Simulation summary

Mg3O2Se (P-3m1) by SevenNet-0 (machine-learned potential) => cell volume 78.17 Å³, number of atoms in the cell 6